First-principles data

According to DFT-r2SCAN, Ni2PdO4 (Fd-3m) has a mass per unit volume of 6.57 g/cm³, an energy relative to competing phases of 138 meV/atom, an atomisation energy per atom of 4.33 eV/atom and a DOS at E_F of 0.51 per eV per atom.

According to DFT-r2SCAN, BaCaCoN2 (C2/m) has a mass per unit volume of 4.60 g/cm³ and an atomisation energy per atom of 4.35 eV/atom.

According to DFT-r2SCAN, CsAgTe (I4/mmm) has a mass per unit volume of 3.83 g/cm³, an energy relative to competing phases of 84 meV/atom and an atomisation energy per atom of 2.62 eV/atom.

According to DFT-r2SCAN, SrCuC (C2/m) has a mass per unit volume of 4.40 g/cm³, an atomisation energy per atom of 4.46 eV/atom and a DOS at E_F of 0.413 per eV per atom.

At the DFT-r2SCAN level, RbLiI2 (Pna2_1) shows a mass per unit volume of 3.46 g/cm³, an energy relative to competing phases of 34 meV/atom and an atomisation energy per atom of 2.74 eV/atom.

At the DFT-PBE level, Ca2Ni3B6 (Cmmm) shows a mass per unit volume of 4.56 g/cm³, an energy relative to competing phases of 64 meV/atom, an atomisation energy per atom of 5.37 eV/atom and a DOS at E_F of 0.29 per eV per atom.

According to r2SCAN+rVV10, Cd3Te2I2 (P-4m2) has a mass per unit volume of 5.35 g/cm³, an energy relative to competing phases of 19 meV/atom and an atomisation energy per atom of 2.28 eV/atom.

According to rev-vdW-DF2, TlSe-type InGaSe2 has a mass per unit volume of 5.54 g/cm³, an energy relative to competing phases of 30 meV/atom and a DOS at E_F of 0.05 per eV per atom.